{"formula": "Ba₃Al₂Sn₂", "sg": "#71", "xc": "DFT (r2SCAN)", "zz component of the Al electric-field-gradient tensor in its principal axis system [×10²¹ V/m²]": -1.46, "η_Q(Al)": 0.10, "unsigned quadrupole coupling constant (QCC) of Al [MHz]": 5.19, "highest Al NQR frequency [MHz]": 1.55, "zz component of the Sn electric-field-gradient tensor in its principal axis system [×10²¹ V/m²]": -6.14, "η_Q(Sn)": 0.87}
{"formula": "Rb₂TeI₄", "sg": "#139", "xc": "r2SCAN+rVV10", "zz component of the I electric-field-gradient tensor in its principal axis system [×10²¹ V/m²]": 49.5, "η_Q(I)": 0.14, "unsigned quadrupole coupling constant (QCC) of I [MHz]": 823, "highest I NQR frequency [MHz]": 246}
{"formula": "Ca₃Mg₂Sn₄", "sg": "#12", "xc": "DFT (r2SCAN)", "zz component of the Mg electric-field-gradient tensor in its principal axis system [×10²¹ V/m²]": 0.43, "η_Q(Mg)": 0.96, "unsigned quadrupole coupling constant (QCC) of Mg [MHz]": 2.08, "highest Mg NQR frequency [MHz]": 0.554}
{"formula": "high-temperature clinoenstatite (magnesium metasilicate)", "xc": "DFT (r2SCAN)", "zz component of the Si electric-field-gradient tensor in its principal axis system [×10²¹ V/m²]": -4.03, "η_Q(Si)": 0.40}